Calculated properties

La2MgRh5B2 [P4/mbm] | r2SCAN | E_form -0.7 eV/atom
Lu2TeO6 [P42/mnm] | HSE06 | E_form -2.5 eV/atom
Si₅Ge₃Sn₂ [R3m] | SCAN+rVV10 | E_form 0.1 eV/atom
EuGaTeO₆ [P-31c] | r2SCAN | E_form -2.0 eV/atom
Bi₈GeV₇O₃₂ [P1] | r2SCAN | E_form -2.0 eV/atom
Ca2ZnIn [P4/mmm] | r2SCAN | E_form -0.4 eV/atom
In₂Ga₄AsP₃Bi₂ [C2] | optB86b-vdW (remark: doubtful: it includes the strain energy of another functional's geometry) | E_form -0.1 eV/atom
Ba₃O₂ [I4₁md] | r²SCAN+rVV10 | E_form -2.2 eV/atom